Formula; Symmetry; Theory; Result
monoclinic C9H4MnN2O4; P2_1/c; r²SCAN+rVV10; C46 5.1 GPa
tetragonal MgCd2ZnSe4; I-4; r²SCAN+rVV10; C16 -0.1 GPa
HfTi3Cu2; P4mm; r²SCAN; "C11 211 GPa; C12 77.6 GPa; C13 108 GPa; C33 173 GPa; C44 80.5 GPa; C66 50.2 GPa"
orthorhombic HfZrP2S2; Imm2; r²SCAN; "C11 196 GPa; C12 49.1 GPa; C13 70.4 GPa; C22 338 GPa; C23 70.2 GPa; C33 221 GPa"